Computed values

diffusion Monte Carlo on cohesion (with LDA's fixed nodes, against r2SCAN) gives B12 Cs2 H12 (Fm-3) a cohesive energy correction ΔE_coh from diffusion quantum Monte Carlo of -0.06 eV/atom.

diffusion Monte Carlo on cohesion (with LDA's fixed nodes, against r2SCAN+rVV10) predicts that sinoite (Si2ON2) has a cohesive energy correction ΔE_coh from diffusion quantum Monte Carlo of -0.04 eV/atom.